Computed values

Calculations on Bi₂Au₄Ba (I4/mmm) with r2SCAN+rVV10 yield an energy above hull of 137 meV/atom, a cohesive energy of 3.49 eV/atom, a states at Fermi level of 0.36 per eV per atom, an unenhanced Sommerfeld coefficient of 6.02 mJ/(mol K²), a density of 12.79 g/cm³ and a formation energy with spin-orbit coupling of -0.220 eV/atom. With r2SCAN, we obtain for Ga₃Ag₄ (R3̄) an energy above hull of 76 meV/atom, a cohesive energy of 2.79 eV/atom, a states at Fermi level of 0.28 per eV per atom, an unenhanced Sommerfeld coefficient of 4.69 mJ/(mol K²) and a density of 8.78 g/cm³. With r2SCAN+rVV10, we obtain for PdCu₂AgCl₈ (P2/m) an energy above hull of 44 meV/atom, a cohesive energy of 2.90 eV/atom, a states at Fermi level of 0.29 per eV per atom, an unenhanced Sommerfeld coefficient of 8.3 mJ/(mol K²) and a density of 3.85 g/cm³. With r2SCAN, we obtain for Al₁₂Cu₅La₂ (R3̄m) an energy above hull of 77 meV/atom, a cohesive energy of 4.02 eV/atom, a states at Fermi level of 0.39 per eV per atom, an unenhanced Sommerfeld coefficient of 17.3 mJ/(mol K²) and a density of 4.84 g/cm³. Calculations on Ga₄CuPdSr₂ (Amm2) with r2SCAN yield an energy above hull of 42 meV/atom, a cohesive energy of 3.41 eV/atom, a states at Fermi level of 0.41 per eV per atom, an unenhanced Sommerfeld coefficient of 7.68 mJ/(mol K²) and a density of 6.07 g/cm³. Calculations on CaY3Pt4 (Pm) with r2SCAN yield an energy above hull of 6 meV/atom, a cohesive energy of 5.90 eV/atom, a states at Fermi level of 0.51 per eV per atom, an unenhanced Sommerfeld coefficient of 9.60 mJ/(mol K²), a density of 10.14 g/cm³ and a formation energy with spin-orbit coupling of -1.213 eV/atom. Calculations on Sc₄AsTe₂S (P2/m) with r2SCAN yield an energy above hull of 50 meV/atom, a cohesive energy of 4.91 eV/atom, a states at Fermi level of 0.47 per eV per atom, an unenhanced Sommerfeld coefficient of 8.88 mJ/(mol K²), a density of 5.08 g/cm³ and a formation energy with spin-orbit coupling of -1.598 eV/atom. Calculations on Rh₃W₂B₅ (Imm2) with r2SCAN yield an energy above hull of 61 meV/atom, a cohesive energy of 6.67 eV/atom, a states at Fermi level of 0.36 per eV per atom, an unenhanced Sommerfeld coefficient of 8.4 mJ/(mol K²), a density of 11.53 g/cm³ and a formation energy with spin-orbit coupling of -0.342 eV/atom. With r2SCAN+rVV10, we obtain for In₃Tl₂Br₈ (C2/m) an energy above hull of 54 meV/atom, a cohesive energy of 2.78 eV/atom, a states at Fermi level of 0.21 per eV per atom, an unenhanced Sommerfeld coefficient of 6.5 mJ/(mol K²), a density of 5.52 g/cm³ and a formation energy with spin-orbit coupling of -0.864 eV/atom. Calculations on Sc2PdCuIn4 (Amm2) with r2SCAN yield an energy above hull of 43 meV/atom, a cohesive energy of 3.69 eV/atom, a states at Fermi level of 0.36 per eV per atom, an unenhanced Sommerfeld coefficient of 6.88 mJ/(mol K²) and a density of 7.43 g/cm³. Calculations on CaAgAl2 (R-3m) with r2SCAN yield an energy above hull of 1 meV/atom, a cohesive energy of 3.37 eV/atom, a states at Fermi level of 0.36 per eV per atom, an unenhanced Sommerfeld coefficient of 3.44 mJ/(mol K²) and a density of 4.16 g/cm³. With r2SCAN, we obtain for Ru₂PrSi₂ (I4/mmm) an energy above hull of 0.0 meV/atom, a states at Fermi level of 0.41 per eV per atom, an unenhanced Sommerfeld coefficient of 4.85 mJ/(mol K²) and a density of 7.57 g/cm³. Experimentally, Ru4BaSb12 (Im-3) has a Sommerfeld coefficient of 9 mJ/(mol K²) (filled skutterudite, C/T extrapolated to 0 K). With r2SCAN, we obtain for Ru₄BaSb₁₂ (Im3̄) an energy above hull of 0.0 meV/atom, a cohesive energy of 3.79 eV/atom, a states at Fermi level of 0.38 per eV per atom, an unenhanced Sommerfeld coefficient of 15.1 mJ/(mol K²), a density of 8.07 g/cm³ and a formation energy with spin-orbit coupling of -0.389 eV/atom. Calculations on BaLaAuSi3 (Fmmm) with r2SCAN yield an energy above hull of 32 meV/atom, a cohesive energy of 4.65 eV/atom, a states at Fermi level of 0.53 per eV per atom, an unenhanced Sommerfeld coefficient of 7.50 mJ/(mol K²), a density of 6.39 g/cm³ and a formation energy with spin-orbit coupling of -0.762 eV/atom. With r2SCAN, we obtain for AlCo₈Zr₃ (P3m1) an energy above hull of 76 meV/atom, a cohesive energy of 5.11 eV/atom, a states at Fermi level of 0.78 per eV per atom, an unenhanced Sommerfeld coefficient of 22.0 mJ/(mol K²) and a density of 7.89 g/cm³. Calculations on AgCu₂O₁₀S₂ (C2/m) with r2SCAN yield an energy above hull of 147 meV/atom, a cohesive energy of 3.87 eV/atom, a states at Fermi level of 0.06 per eV per atom, an unenhanced Sommerfeld coefficient of 2.2 mJ/(mol K²) and a density of 4.29 g/cm³. Calculations on RuCoBaAs₂ (I4̄m2) with r2SCAN yield an energy above hull of 13 meV/atom, a cohesive energy of 4.47 eV/atom, a states at Fermi level of 0.44 per eV per atom, an unenhanced Sommerfeld coefficient of 5.15 mJ/(mol K²) and a density of 7.24 g/cm³. Calculations on Ir₃Co (R3̄m) with r2SCAN yield an energy above hull of 31 meV/atom, a cohesive energy of 6.49 eV/atom, a states at Fermi level of 0.91 per eV per atom, an unenhanced Sommerfeld coefficient of 8.52 mJ/(mol K²), a density of 19.54 g/cm³ and a formation energy with spin-orbit coupling of 0.025 eV/atom. Calculations on ZnZr₃ (Pm3̄n) with r2SCAN yield an energy above hull of 37 meV/atom, a cohesive energy of 4.76 eV/atom, a states at Fermi level of 0.93 per eV per atom, an unenhanced Sommerfeld coefficient of 8.72 mJ/(mol K²) and a density of 6.82 g/cm³. When Co3U2Si5 (Ibam) is measured, the Sommerfeld coefficient is 230 mJ/(mol K²) and the density is 8.79 g/cm³ (X-ray density, X-ray diffraction). With r2SCAN, we obtain for Co₃U₂Si₅ (Ibam) an energy above hull of 0.0 meV/atom, a cohesive energy of 5.41 eV/atom, a states at Fermi level of 0.36 per eV per atom, an unenhanced Sommerfeld coefficient of 8.4 mJ/(mol K²), a density of 8.91 g/cm³ and a formation energy with spin-orbit coupling of -0.583 eV/atom. Calculations on Ti₂ZrHf₆ (P6/mmm) with r2SCAN yield an energy above hull of 60 meV/atom, a cohesive energy of 5.87 eV/atom, a states at Fermi level of 0.72 per eV per atom, an unenhanced Sommerfeld coefficient of 15.30 mJ/(mol K²), a density of 10.86 g/cm³ and a formation energy with spin-orbit coupling of 0.049 eV/atom. With r2SCAN, we obtain for Sn₄Rh₂Y₃ (C2/m) an energy above hull of 37 meV/atom, a cohesive energy of 4.84 eV/atom, a states at Fermi level of 0.54 per eV per atom, an unenhanced Sommerfeld coefficient of 11.52 mJ/(mol K²), a density of 7.43 g/cm³ and a formation energy with spin-orbit coupling of -0.812 eV/atom. With r2SCAN+U, we obtain for Ni2PdNpO8 (Cmmm) an energy above hull of 92 meV/atom, a states at Fermi level of 0.39 per eV per atom, an unenhanced Sommerfeld coefficient of 11.2 mJ/(mol K²), a density of 7.35 g/cm³ and a formation energy with spin-orbit coupling of -1.542 eV/atom. With r2SCAN+rVV10, we obtain for SnCa₂SrN (P4/mmm) an energy above hull of 27 meV/atom, a cohesive energy of 3.84 eV/atom, a states at Fermi level of 0.60 per eV per atom, an unenhanced Sommerfeld coefficient of 7.10 mJ/(mol K²), a density of 4.02 g/cm³ and a formation energy with spin-orbit coupling of -0.918 eV/atom.